{"formula": "Ti6CuBi2", "sg": "P-62m", "xc": "r²SCAN", "plasma energy ħω_p [eV]": 1.75, "vF,rms [×10⁵ m/s]": 1.79, "electrical resistivity times electron MFP [×10⁻¹⁶ Ω m²]": 29.8, "minimum plasma frequency [eV]": 1.06, "plasma frequency along the direction where it is highest [eV]": 2.64, "ρλ product along the best axis [×10⁻¹⁶ Ω m²]": 13.3}